Calculated properties

monoclinic Y3MnTe (P21/m) by r2SCAN+rVV10 -> stiffness matrix element C46 -0.4 GPa
monoclinic iron oxyfluoride (P21/c) by r2SCAN+U -> stiffness matrix element C11 240 GPa, stiffness matrix element C12 115 GPa, stiffness matrix element C13 97.9 GPa, stiffness matrix element C22 177 GPa, stiffness matrix element C23 96.1 GPa, stiffness matrix element C33 190 GPa
tetragonal LaIr2Sb2 (P4/nmm) by r²SCAN -> stiffness matrix element C11 185 GPa, stiffness matrix element C12 95.6 GPa, stiffness matrix element C13 130 GPa, stiffness matrix element C33 199 GPa, stiffness matrix element C44 35.6 GPa
monoclinic Rh6B2P (C2/m) by r²SCAN -> stiffness matrix element C44 94.5 GPa, stiffness matrix element C55 131 GPa, stiffness matrix element C66 116 GPa, stiffness matrix element C15 53.9 GPa, stiffness matrix element C25 -39.2 GPa, stiffness matrix element C35 -2.7 GPa
triclinic C11H9N5S (P-1) by r2SCAN+rVV10 -> stiffness matrix element C44 25.7 GPa, stiffness matrix element C55 2.3 GPa, stiffness matrix element C66 2.3 GPa, stiffness matrix element C14 0.9 GPa, stiffness matrix element C15 -1.3 GPa, stiffness matrix element C16 0.5 GPa
orthorhombic Y3NbO7 (C2221) by r²SCAN -> stiffness matrix element C11 182 GPa, stiffness matrix element C12 75.9 GPa, stiffness matrix element C13 107 GPa, stiffness matrix element C22 292 GPa, stiffness matrix element C23 110 GPa, stiffness matrix element C33 307 GPa
orthorhombic Ba2SnSb2 (Immm) by r2SCAN+rVV10 -> stiffness matrix element C11 61.0 GPa, stiffness matrix element C12 34.2 GPa, stiffness matrix element C13 23.7 GPa, stiffness matrix element C22 54.7 GPa, stiffness matrix element C23 18.0 GPa, stiffness matrix element C33 82.4 GPa
Lu2Nb2O7 (Fd-3m) by r²SCAN -> stiffness matrix element C11 356 GPa, stiffness matrix element C12 116 GPa, stiffness matrix element C44 74.2 GPa
tetragonal PtCuAu2 (P4mm) by r²SCAN -> stiffness matrix element C11 239 GPa, stiffness matrix element C12 143 GPa, stiffness matrix element C13 168 GPa, stiffness matrix element C33 191 GPa, stiffness matrix element C44 50.8 GPa, stiffness matrix element C66 38.5 GPa
monoclinic barium indate (C2/c) by r²SCAN -> stiffness matrix element C11 197 GPa, stiffness matrix element C12 81.8 GPa, stiffness matrix element C13 66.7 GPa, stiffness matrix element C22 149 GPa, stiffness matrix element C23 73.2 GPa, stiffness matrix element C33 176 GPa
triclinic C2H18F6N8O2Si (P-1) by r2SCAN+rVV10 -> stiffness matrix element C45 0.3 GPa, stiffness matrix element C46 -0.7 GPa, stiffness matrix element C56 -1.9 GPa
trigonal Sr2Ca3Mg4 (P-3m1) by r²SCAN -> stiffness matrix element C11 46.8 GPa, stiffness matrix element C12 15.5 GPa, stiffness matrix element C13 6.7 GPa, stiffness matrix element C33 47.2 GPa, stiffness matrix element C44 7.4 GPa, stiffness matrix element C14 7.8 GPa
monoclinic C6H24B2CrN2 (C2/c) by r2SCAN+rVV10 -> stiffness matrix element C46 1.8 GPa
tetragonal ordered Hf0.5Ti0.5CuGe2 (P4mm) by r²SCAN -> stiffness matrix element C11 217 GPa, stiffness matrix element C12 91.8 GPa, stiffness matrix element C13 88.9 GPa, stiffness matrix element C33 187 GPa, stiffness matrix element C44 90.2 GPa, stiffness matrix element C66 95.7 GPa
LaAl2Si2 (P-3m1) by r²SCAN -> stiffness matrix element C11 129 GPa, stiffness matrix element C12 39.8 GPa, stiffness matrix element C13 55.1 GPa, stiffness matrix element C33 139 GPa, stiffness matrix element C44 50.5 GPa, stiffness matrix element C14 16.4 GPa
monoclinic La4CoCu2 (C2/m) by r²SCAN -> stiffness matrix element C11 60.1 GPa, stiffness matrix element C12 35.9 GPa, stiffness matrix element C13 30.0 GPa, stiffness matrix element C22 59.3 GPa, stiffness matrix element C23 43.0 GPa, stiffness matrix element C33 48.2 GPa
trigonal RuIrF6 (P312) by r²SCAN -> stiffness matrix element C11 147 GPa, stiffness matrix element C12 84.8 GPa, stiffness matrix element C13 103 GPa, stiffness matrix element C33 154 GPa, stiffness matrix element C44 67.1 GPa, stiffness matrix element C15 -4.8 GPa
tetragonal HfRhPdGa (I-4m2) by r²SCAN -> stiffness matrix element C11 214 GPa, stiffness matrix element C12 192 GPa, stiffness matrix element C13 152 GPa, stiffness matrix element C33 276 GPa, stiffness matrix element C44 71.7 GPa, stiffness matrix element C66 142 GPa
Zr10RhSb5 (I422) by r²SCAN -> stiffness matrix element C11 227 GPa, stiffness matrix element C12 99.4 GPa, stiffness matrix element C13 68.0 GPa, stiffness matrix element C33 190 GPa, stiffness matrix element C44 38.3 GPa, stiffness matrix element C66 80.3 GPa
orthorhombic SrIrGe2 (Cmcm) by r²SCAN -> stiffness matrix element C44 35.0 GPa, stiffness matrix element C55 26.0 GPa, stiffness matrix element C66 35.4 GPa
triclinic C4H14Br4N2Pb (P-1) by r2SCAN+rVV10 -> stiffness matrix element C45 1.1 GPa, stiffness matrix element C46 -0.3 GPa, stiffness matrix element C56 -1.1 GPa
Sr2CaO3 (Fddd) by r²SCAN -> stiffness matrix element C44 60.6 GPa, stiffness matrix element C55 69.9 GPa, stiffness matrix element C66 61.5 GPa
tetragonal La5Ag4Al (P4/mmm) by r²SCAN -> stiffness matrix element C11 71.7 GPa, stiffness matrix element C12 41.3 GPa, stiffness matrix element C13 46.6 GPa, stiffness matrix element C33 72.5 GPa, stiffness matrix element C44 25.2 GPa, stiffness matrix element C66 29.1 GPa
YRh6Sb4 (P-6m2) by r²SCAN -> stiffness matrix element C11 233 GPa, stiffness matrix element C12 139 GPa, stiffness matrix element C13 134 GPa, stiffness matrix element C33 230 GPa, stiffness matrix element C44 52.3 GPa
monoclinic Mo2N3 (Cm) by r²SCAN -> stiffness matrix element C44 147 GPa, stiffness matrix element C55 153 GPa, stiffness matrix element C66 180 GPa, stiffness matrix element C15 6.2 GPa, stiffness matrix element C25 0.2 GPa, stiffness matrix element C35 2.5 GPa
monoclinic HfTi4N (C2/c) by r²SCAN -> stiffness matrix element C46 -2.5 GPa
hexagonal Mg2Ga (P-62c) by r²SCAN -> stiffness matrix element C11 93.5 GPa, stiffness matrix element C12 32.6 GPa, stiffness matrix element C13 39.1 GPa, stiffness matrix element C33 63.2 GPa, stiffness matrix element C44 27.1 GPa
tetragonal Zr5NbRh4 (P4/mmm) by r²SCAN -> stiffness matrix element C11 196 GPa, stiffness matrix element C12 177 GPa, stiffness matrix element C13 121 GPa, stiffness matrix element C33 230 GPa, stiffness matrix element C44 43.2 GPa, stiffness matrix element C66 50.5 GPa
monoclinic Ca3Ag4Al7 (C2/m) by r²SCAN -> stiffness matrix element C44 49.6 GPa, stiffness matrix element C55 29.4 GPa, stiffness matrix element C66 36.4 GPa, stiffness matrix element C15 3.3 GPa, stiffness matrix element C25 -9.7 GPa, stiffness matrix element C35 5.8 GPa
triclinic Ag2AsSe5 (P1) by r2SCAN+rVV10 -> stiffness matrix element C44 9.9 GPa, stiffness matrix element C55 6.4 GPa, stiffness matrix element C66 8.9 GPa, stiffness matrix element C14 2.3 GPa, stiffness matrix element C15 0.8 GPa, stiffness matrix element C16 5.5 GPa
LaAg2CuF8 (P-1) by r²SCAN -> stiffness matrix element C44 27.4 GPa, stiffness matrix element C55 22.3 GPa, stiffness matrix element C66 17.8 GPa, stiffness matrix element C14 5.2 GPa, stiffness matrix element C15 -4.6 GPa, stiffness matrix element C16 -1.0 GPa
triclinic Ag6CoF12 (P-1) by r2SCAN+U -> stiffness matrix element C45 1.6 GPa, stiffness matrix element C46 2.2 GPa, stiffness matrix element C56 0.7 GPa